Formula; Symmetry; Functional; Result
Cs2YAgCl6; Fm-3m; PET-OMat-S (machine-learned potential); "unit cell volume 1277 Å³; number of formula units Z 4"
In5Ga3Te4Se4; P3m1; MACE-MPA-0+D3(BJ) (machine-learned potential); "unit cell volume 488.2 Å³; number of formula units Z 1"
WRu3; Pm-3m; PET-OMat-S (machine-learned potential); "unit cell volume 57.46 Å³; number of formula units Z 1; volume per atom 14.36 Å³"
Ta4MoFe3; I4/mmm; MACE-MPA-0 (machine-learned potential); "unit cell volume 482.5 Å³; number of formula units Z 4"
Mn3Ta7O20; Cmmm; r²SCAN; unit cell volume (60 atoms) 705.6 Å³
Sr2Pd3Sb; R-3m; r²SCAN; "unit cell volume (hexagonal axes) 394.4 Å³; number of atoms in the cell 18"
Ba4Cu3Ge20; Pm-3n; PBE; "unit cell volume 1261 Å³; number of atoms in the cell 54; volume per atom 23.35 Å³"
BaTiS3; P3m1; MACE-MPA-0 (machine-learned potential); "unit cell volume 122.1 Å³; number of atoms in the cell 5"
HgAlTeI; P3m1; r²SCAN; "unit cell volume 150.0 Å³; number of atoms in the cell 4; volume per atom 37.50 Å³"
Pt8AlGe6As; Pm; OFR2; "unit cell volume 259.5 Å³; number of formula units Z 1"
cubic CsCaCl3; -; AM05; "unit cell volume 158.8 Å³; number of atoms in the cell 5"
Nd5AsTe4; R-3m; r2SCAN+rVV10; "unit cell volume (hexagonal axes) 922.2 Å³; number of atoms in the cell 30"